Calculated properties

We ran r²SCAN+rVV10 on La$_{2}$Zr$_{2}$O$_{7}$(110) (Fd$\bar{3}$m) on top of Pt(110) (Fm$\bar{3}$m) (remark: this method missed its lab check) and found that its static permittivity of the film along the normal is 28.0.

When BiScO$_{4}$ (#65) (bands: hse06, direction: fastest, kelvin: 300, field: 300, length: 50) is calculated with ensemble Monte Carlo (on r²SCAN's valleys corrected by HSE06), the electron mobility along the field by Monte Carlo is 400 cm²/(V s).

We ran r²SCAN shifted to the HSE06 gap on type-IV clathrate elemental silicon (#191) and found that its computed onset above band gap is 0.71 eV, its onset of direct absorption at 10 per μm is 3.02 eV, its direct absorption at 589 nm is 0.052 per μm and its efficiency of an ideal solar cell 0.5 μm thick by direct absorption is 10.7 %.

When RuCo2Cu2Al5 (Amm2) is calculated with r2SCAN, the computed band gap is 0.00 eV.